At the r²SCAN+rVV10 level, C2H9N4NaO3S (space group P-1) shows a unit cell volume of 386.4 Å³, a number of formula units Z of 2 and a volume per atom of 9.660 Å³.
According to r2SCAN, Ba2 Nb1 O6 Ti1 (space group P4/mmm) has a unit cell volume (Z = 1) of 133.1 Å³ and a volume per atom of 13.31 Å³.
According to HSE06, Ag2GeS3 (space group Cmc21) has a unit cell volume of 542.9 Å³ and a number of formula units Z of 4.
At the PET-OMAD-S (machine-learned potential) level, Ca6 S5 (space group C2/m) shows a unit cell volume (Z = 2) of 526.7 Å³.